Formula & Space group & Method & Result \\
\hline
Ba1 Nb1 O6 Ta1 & Cm & LDA & volume of the conventional unit cell (18 atoms) 270.0 Å³; volume per atom 15.00 Å³ \\
Mo3 O34 V4 W5 & P1 & r²SCAN+rVV10 & unit cell volume 578.2 Å³; number of formula units Z 1; volume per atom 12.57 Å³ \\
ordered Ga0.5Al0.5Sb & P-4m2 & PBE & cell volume (4 atoms) 119.9 Å³ \\
Ti2CdC & P63/mmc & r2SCAN & volume of the unit cell 119.4 Å³; number of formula units Z 2 \\
Hg2 N1 Ti4 & Fd-3m & r²SCAN+rVV10 & cell volume V 1733 Å³; number of formula units Z 16 \\
C1 Ga8 & P21/c & r2SCAN & unit cell volume (72 atoms) 1359 Å³ \\
As3 Ga2 In2 Sb1 & R3m & PBEsol & unit cell volume (hexagonal axes) 645.9 Å³; number of formula units Z 3 \\
Ge1 O4 U1 & I41/amd & r²SCAN+U & volume of the unit cell (Z = 4) 328.6 Å³ \\
Nb1 V3 & P4/mmm & HISS+SOC & unit-cell volume 56.86 Å³; number of atoms in the cell 4 \\
rhombohedral lanthanum manganese oxide & - & r²SCAN+U & unit cell volume (hexagonal axes, 30 atoms) 362.1 Å³ \\
Co1 Cu2 Ni1 & Pmmm & PBEsol & volume of the unit cell (Z = 1) 43.47 Å³; volume per atom 10.87 Å³ \\
Cd1 Cs6 Pb8 & Pa-3 & r²SCAN+rVV10 & volume of the unit cell (Z = 4) 3107 Å³ \\